DFT (r2SCAN) gives Cr2FeGaN [P4/mmm, No. 123] (remark: doubtful) a unit cell volume of 59.28 Å³ and a number of formula units Z of 1.

DFT (r2SCAN) predicts that Li4BeF6 [P-1] has a cell volume (Z = 2) of 207.2 Å³.